DFT results

| compound | space group | system | method | remark | result |
|---|---|---|---|---|---|
| Bi₂Ca₅O₂ | P4/mmm | - | PBEsol+D3 | - | theoretical bandgap 0.6 eV |
| AlPtPdNi | Pmmm | - | DFT (r2SCAN) | - | incompressibility 206 GPa |
| GaZnTiZr | I4̄m2 | scandium substituting for zirconium (Sc_Zr), 1 of 8 replaced | r2SCAN+SOC | - | electronic DOS in a window of about ±0.4 eV centered on the Fermi energy 0.725 states/eV per atom |
| Ti₂Zr₄C₃Sb₃ | C2/c | - | DFT (r2SCAN) | - | electric field gradient Vzz at Ti 2.15 ×10²¹ V/m²; EFG asymmetry parameter η at the Ti site 0.23; magnitude of CQ(Ti) 12.8 MHz; highest Ti NQR frequency 2.74 MHz |
| RaEuF5 | C2/c | - | DFT (r2SCAN) | - | conduction-band density-of-states effective mass 33 m_e; effective conduction band density of states (300 K) 4.7e+21 cm⁻³; energy distance to the next-lowest conduction band with the same spin orientation 3.74 eV; density-of-states mass md* for holes 38 m_e; valence band effective density of states Nv at 300 K 5.9e+21 cm⁻³; ΔE to next VB (same spin) 0.00 eV |
| Ga₂Zn₃CdAg₂S₈ | P1 | pressurized to 6 GPa | hybrid DFT (HSE06) | - | average volume per atom 20 Å³ per atom |
| V₆ScGe₆ | P6/mmm | - | DFT (r2SCAN) | - | interband ε2 at 3 eV 14; interband ε2 at 5 eV 15 |
| GdKO₂ | R3̄m | - | r2SCAN+U, at the ground state's structure | - | estimated energy of the trivalent cerium 5d state below the bottom of the conduction band 0.17 eV |
| NaCuCoF5 | P-1 | - | r2SCAN+U | - | E above hull 39 meV atom⁻¹; density 4.07 g/cc |
| ScAuBa₂O₆ | R3̄m | - | DFT (r2SCAN) | - | average volume per atom 14 Å³ per atom |
| Pd(SO4)2·2H2O | P21/c | - | r2SCAN+rVV10 | - | mh* (9° from a) 14 m_e; mh* (∥ b) 17 m_e; hole effective mass mh* at 9° from the (001) normal 26 m_e |
| Lu₂CaO₄ | Pnma | zirconium substituting for lutetium (Zr_Lu), Wyckoff 4c, x = 0.08, y = 0.25, z = 0.89 | r2SCAN with HSE06 band edges | further charges may be stable | spectral width of the emission at T = 300 K (h⁺ capture, initial q = 0) 0.66 eV |
| DyAlO₃ (dysprosium aluminate) | Pnma | - | DFT (r2SCAN) | - | rigidity modulus 127 GPa; Young modulus 317 GPa |
| Y₆AsP₃S₂ | C2/m | - | DFT (r2SCAN) | - | Drude plasma frequency 4.30 eV; root-mean-square Fermi velocity 8.13 ×10⁵ m/s; resistivity–mean free path product (ρλ) 22.2 ×10⁻¹⁶ Ω m²; smallest intraband plasma frequency 4.17 eV; plasma frequency along the direction where it is highest 4.37 eV; ρλ product along the best axis 20.9 ×10⁻¹⁶ Ω m² |
| SbO₅P | C2/c | - | hybrid DFT (HSE06) | - | theoretical minimum direct band gap 4.84 eV |
| Eu2HFCl2 | P21/m | 2 + 2 superlattice | DFT (PBEsol) | - | total magnetic moment per atom 2.3 μB/atom |